First-principles data

K2NiF4-type dipotassium tetrafluorozincate
functional: PBEsol
calculated E_gap: 4.25 eV

indium(II) telluride (InTe), two-dimensional crystal, double layer, interlayer rotation 180°, Te at the In top site
functional: LDA
calculated E_gap: 0.85 eV

sphalerite-type cadmium(II) telluride, (001) biaxial strain, ε = +3%
functional: PBE
calculated E_gap: 0.38 eV
experimental value: unstrained CdTe (cubic, F-43m): band gap = 1.45 eV

lutetium oxide chloride (LuOCl) [R-3m]
functional: HSE06
calculated E_gap: 6.11 eV

TlCdF3 [Pm-3m]
functional: HSE06
calculated E_gap: 5.49 eV

Cs2MgMnCl6 [Fm-3m]
functional: r²SCAN+rVV10
calculated E_gap: 3.69 eV

CaF2 [Fm-3m]
functional: HSE06@PBE
calculated E_gap: 9.48 eV
experimental value: band gap = 11.8 eV

Hf2ZrGeO8 [I-42m]
functional: HSE06
calculated E_gap: 6.01 eV

Na5O2Cl [I4/mcm]
functional: HSE06
calculated E_gap: 1.88 eV

ordered Sn0.5Si0.5O2 [F-43m]
functional: MS2
calculated E_gap: 3.40 eV

N2S3Cl2 [P21]
functional: r²SCAN+D4
calculated E_gap: 1.34 eV

L10 PdZn [P4/mmm]
functional: LDA
calculated E_gap: 0.00 eV

Cs2ZrF4Br2 [P4/mmm]
functional: vdW-DF-C09
calculated E_gap: 0.00 eV

RbLa2CuTe4 [Cmcm]
functional: HSE06
calculated E_gap: 1.37 eV

Ce2Mn2Co15 [R-3m]
functional: r2SCAN
calculated E_gap: 0.00 eV

MnFe2Se4 [I222]
functional: HSE06
calculated E_gap: 1.87 eV